First-principles data

compound	symmetry	functional	absorption of a small sphere in water (400 to 700 nm) [μm²/μm³]	absorption of a small sphere in water (700 to 1350 nm) [μm²/μm³]
AlIn$_{3}$Sr$_{2}$	Cm, No. 8	r2SCAN meta-GGA	11	3.9
Ag3Au7Zn2	P2/m	r2SCAN meta-GGA	27	1.9
Cu$_{2}$YCaSi$_{2}$	P-3m1, No. 164	r2SCAN meta-GGA	33	5.0
Ag8AuF6	P-3	r2SCAN meta-GGA	16	19
Bi$_{5}$Ga$_{2}$In$_{5}$	C2/m, No. 12	r²SCAN+rVV10	10	2.1
IrNi$_{2}$Mo	Pnma, No. 62	r2SCAN meta-GGA	6.4	2.8
Rh$_{6}$SrAs$_{4}$	P-6m2, No. 187	r2SCAN meta-GGA	13	4.8
MnScB$_{4}$	P6/mmm, No. 191	r2SCAN meta-GGA	17	6.5
GaCu$_{3}$Y$_{2}$	Imm2, No. 44	r2SCAN meta-GGA	33	4.3
L10 NiCo	-	r2SCAN meta-GGA	12	3.8
Zn$_{5}$Ni$_{5}$Ca$_{2}$	Pmmm, No. 47	r2SCAN meta-GGA	22	4.5
AlGa$_{5}$Ir$_{6}$	Immm, No. 71	r2SCAN meta-GGA	14	6.3